Q: What does r2SCAN+rVV10 give for AlBa₃HO₄ [Pnma]?
A: The density is 5.46 g/cm³, the energy above competing phases is -57 meV/atom and the cohesive energy is 5.44 eV/atom.